With rigid-ion Morse (force field), we obtain for monoclinic SnMgSi2O7 (space group C2) a conventional cell volume of 254.0 Å³ and a number of atoms in the cell of 22.
With HSE, we obtain for tetragonal SnCdAg2Te4 (space group I-4) a volume of the conventional unit cell of 547.4 Å³ and a number of atoms in the cell of 16.
With r2SCAN+rVV10, we obtain for Ga(SH)S (space group Pca21) a cell volume V (Z = 4) of 298.7 Å³ and a volume per atom of 18.67 Å³.
Calculations on hexagonal SiGe (space group P6_3/mmc) with r²SCAN yield a unit-cell volume of 71.35 Å³ and a number of atoms in the cell of 4.
With r2SCAN+rVV10, we obtain for monoclinic Hg3Cs2I8 (space group Cm) a cell volume of 1159 Å³, a number of atoms in the cell of 26 and a volume per atom of 44.58 Å³.
Calculations on hexagonal Sc5KO2 (space group P-6m2) with r²SCAN yield a unit cell volume (Z = 1) of 155.4 Å³.
Calculations on cubic ZrC with r²SCAN yield a conventional cell volume (8 atoms) of 104.7 Å³.
With r²SCAN, we obtain for CaCu5-type Cu5Sr (space group P6/mmm) a cell volume V of 94.02 Å³, a number of formula units Z of 1 and a volume per atom of 15.67 Å³.
With GGA-PBEsol, we obtain for YScN2 (space group R-3m) a cell volume (hexagonal axes, Z = 3) of 152.5 Å³.
Calculations on monoclinic Mn2SiMoO7 (space group Cm) with MACE-MPA-0 (machine-learned potential) yield a unit cell volume (22 atoms) of 292.6 Å³ and a volume per atom of 13.30 Å³.
Calculations on Mg2Zn3Se2O3 (space group P1) with GGA-PBEsol yield a unit cell volume of 155.9 Å³, a number of atoms in the cell of 10 and a volume per atom of 15.59 Å³.
Calculations on orthorhombic TiZrHf2O8 (space group Pmm2) with PET-OMat-S (machine-learned potential) yield a unit cell volume (12 atoms) of 132.8 Å³ and a volume per atom of 11.07 Å³.